At the r2SCAN+rVV10 level, zinc selenide (ZnSe) in P63/mmc, hexagonal shows a unit cell volume (4 atoms) of 75.14 Å³.
According to GGA-PBEsol, rhombohedral titanium trifluoride in R-3c, rhombohedral has a cell volume V (hexagonal axes) of 355.7 Å³ and a number of formula units Z of 6.